Computed values

TaNbV₂O₁₀ [Pm, #6] by DFT-LDA -> unit cell volume 175.8 Å³, number of atoms in the cell 14
FeB-type HfSi [Pnma, #62] by MACE-MPA-0 (machine-learned potential) -> cell volume V 136.2 Å³, number of formula units Z 4
W₃Ni [Pm-3m, #221] by GGA-PBEsol -> conventional cell volume 57.69 Å³, number of formula units Z 1, volume per atom 14.42 Å³
ScVNbO₆ [P-1, #2] by PBE+U -> unit cell volume (18 atoms) 200.3 Å³
Sn(SeO3)2 [Pa-3] by r2SCAN meta-GGA -> volume of the unit cell (36 atoms) 556.6 Å³
YRh2 [Fd-3m] by BEEF-vdW -> unit cell volume (24 atoms) 436.1 Å³, volume per atom 18.17 Å³
YTi₆Rh₃ [Cmcm, #63] by r2SCAN meta-GGA -> conventional cell volume 685.2 Å³, number of formula units Z 4, volume per atom 17.13 Å³
MoCo3Si8 [Cmmm] by DFT-LDA -> unit cell volume 315.3 Å³, number of atoms in the cell 24